Calculated properties

r2SCAN run on orthorhombic AgTaO₃ (Cmcm) (remark: has imaginary modes) finished: most imaginary phonon frequency = -37 cm-1, highest phonon frequency = 930 cm-1
r²SCAN+U run on LiW₆CCl₁₈ (P1) finished: gap slope with pressure = -26.3 meV/GPa, theoretical gap slope with log volume = 0.31 eV, theoretical least direct gap slope with log volume = 0.43 eV, log moment slope with log volume = 0.26, hydrostatic bulk modulus = 11.6 GPa
r²SCAN+U shifted to the HSE06 gap run on VO (Pmmn) finished: refractive index at long wavelengths = 2.29, electronic permittivity = 5.25, refractive index at 589 nm = 2.38, birefringence at long wavelengths = 0.098, birefringence at 589 nm = 0.116, Abbe number = 20
BLYP run on ScLaSi₂ (Amm2) finished: density of states within about 0.2 eV of the Fermi level = 0.862 states/eV per atom, mean Fermi velocity = 2.440 10⁵ m/s
r2SCAN run on Zn₄Ta₂O₉ (P1̄) finished: nearest neighbours (Ta–O) = 1.89 Å, nearest neighbours (Zn–O) = 1.90 Å
LDA+SOC run on PoO₂ (Fm3̄m), +3% biaxial strain parallel to (001) (remark: without LO-TO splitting) finished: highest zone-center phonon = 457 cm-1
PBEsol run on CoPtF₆(101̄0) slab (R3̄), thickness t = 5.8 Å finished: magnetic moment = 0.50 μB/atom
r²SCAN+U+rVV10 run on Na₂BaMnI₆ (R3) finished: electron effective mass = 2.60 m_e
HSE06 run on SrLa₃Ni₂O₈ (Amm2) finished: sizes of the largest moments within atomic spheres (Ni) = 1.59 μB, sizes of the largest moments within atomic spheres (O) = 0.10 μB
r²SCAN+U run on Na₂CoSi₄O₁₀ (P1̄) finished: elastic constant (C11) = 171 GPa, elastic constant (C12) = 29.4 GPa, elastic constant (C13) = 32.5 GPa, elastic constant (C22) = 54.7 GPa, elastic constant (C23) = 37.8 GPa, elastic constant (C33) = 169 GPa
r2SCAN run on InGaN2 (Pmc21) finished: electronic permittivity = 6.72, ionic permittivity = 5.04, refractive index = 2.59, birefringence = 0.021, reflectance below the gap = 0.196, electronic polarisability = 8.36 Å³ per formula unit
r2SCAN run on U2Ru2Sn (P4/mbm) finished: states at the Fermi level = 0.97 per eV per atom
r²SCAN+U run on NaCu₂NiCl₆ (P1̄) finished: energy above hull = 38 meV/atom, density = 3.25 g/cm³
HSE06 run on MgAu₂GeSe₄ (I4̄2m) finished: theoretical smallest direct gap = 0.163 eV
r2SCAN run on La₃Hg₂ (I4/mmm) finished: electrons outside the atoms per formula unit = 0.02
r²SCAN+rVV10 run on Sb2Te3 on SnS2 (remark: unreliable, as it has next to no gap) finished: binding energy = 13.63 meV/Å², spacing = 3.466 Å, interface dipole = -0.186 eV
r²SCAN with HSE06 band edges run on hexagonal Al₄SiC₄, N substitutional on C (N_C), Wyckoff 2b, x = 1/3, y = 2/3, z = 0.98, at the chemical potential limit most favourable to the defect (remark: further charges may be stable) finished: formation energy with Fermi level at valence band top (charge +1) = -1.48 eV, formation energy with Fermi level at valence band top (charge 0) = 0.43 eV
r2SCAN run on AgInSn (R3m) finished: formation energy = 0.13 eV/atom
revPBE+D3 run on franklinite (ZnFe₂O₄) finished: formation energy = -1.18 eV/atom [measured: formation enthalpy -1171 kJ/mol (cubic)]
r²SCAN+rVV10 run on CaSc₂SiSe₆ (P1̄) finished: density = 4.01 g/cm³, cohesive energy = 4.72 eV/atom
r2SCAN run on TlAgO(SeO₄) (C2/c) finished: electron mass (at 4° from c) = 0.31 m_e, electron mass (along b) = 0.36 m_e, electron mass (at 4° from the normal to the bc plane) = 0.46 m_e
r2SCAN run on MgTa₂Ir₂ (P4/mbm) finished: quadrupole coupling size (Ta) = 2097 MHz, highest NQR line (Ta) = 447 MHz
MACE-MPA-0 (machine-learned potential) run on BeZn3S4 (I-42m) finished: formation energy = -0.87 eV/atom
WC run on NbLi₇ (Fm3̄m) finished: theoretical band gap = 0.00 eV